Calculated properties

When Hg1 S1 in P63/mmc is calculated with PET-OMAD-S (machine-learned potential), the energy difference ΔE with respect to the zincblende phase is 207.2 meV per atom.

When 4H-ZnS (started as P63mc) is calculated with DFT (r2SCAN) (remark: doubtful: it includes the strain energy of another functional's geometry), the energy difference ΔE with respect to the zincblende phase is 1.29 meV per atom.

When 15R-SiC in R3m is calculated with PET-MAD-S 1.6+D3(BJ) (machine-learned potential), the energy difference ΔE with respect to the zincblende phase is 3.85 meV per atom.